Sn$_2$Au$_4$MgCa (R-3m, no. 166); r2SCAN meta-GGA; volume of the conventional unit cell (hexagonal axes, 24 atoms) 505.0 Å³; volume per atom 21.04 Å³
Au2GeSb (R-3m); PET-OMAD-S (machine-learned potential) (remark: doubtful: it relaxed to a cell whose proportions differ from the given one's by over 8%); volume of the conventional unit cell (hexagonal axes) 246.7 Å³; number of atoms in the cell 12
rhombohedral NbKO$_3$; AM05; volume of the conventional unit cell (hexagonal axes, Z = 3) 194.1 Å³; volume per atom 12.94 Å³
ThGeSb (P4/nmm, no. 129); r2SCAN meta-GGA; volume of the conventional unit cell 163.8 Å³; number of atoms in the cell 6
ZrN (P6$_3$/mmc, no. 194); DFT (PBE); volume of the conventional unit cell 50.51 Å³; number of atoms in the cell 4
VTiO$_4$ (Pmn2$_1$, no. 31); DFT (PBE); volume of the conventional unit cell 125.4 Å³; number of atoms in the cell 12
FeIn2 (Fddd); DFT (PBEsol) (remark: not the ground state); volume of the conventional unit cell 439.1 Å³; number of formula units Z 8
C15 Ir$_2$Gd; BEEF-vdW; volume of the conventional unit cell (Z = 8) 446.4 Å³
YCeCa$_2$O$_5$ (Cmcm, no. 63); r2SCAN+U; volume of the conventional unit cell 524.9 Å³; number of atoms in the cell 36
Na2CAs2 (I4/mmm); WC; volume of the conventional unit cell 318.8 Å³; number of atoms in the cell 10
Al$_3$Co$_3$WTi$_2$ (Amm2, no. 38); PET-OMat-S (machine-learned potential); volume of the conventional unit cell (Z = 2) 251.5 Å³; volume per atom 13.97 Å³
InSc$_2$S (R-3m, no. 166); MACE-MPA-0 (machine-learned potential); volume of the conventional unit cell (hexagonal axes, Z = 3) 252.9 Å³
RuCu3Al8 (C222); MACE-MPA-0 (machine-learned potential); volume of the conventional unit cell (24 atoms) 363.2 Å³
VHf$_3$N$_4$ (Pm-3m, no. 221); r2SCAN+D3(BJ) (remark: not the ground state); volume of the conventional unit cell (8 atoms) 88.70 Å³
Ir$_4$GeSi$_3$ (Pm, no. 6); r2SCAN meta-GGA; volume of the conventional unit cell 116.1 Å³; number of formula units Z 1
Ba8Sn4S15 (Pca21); PBE0; volume of the conventional unit cell 6357 Å³; number of atoms in the cell 216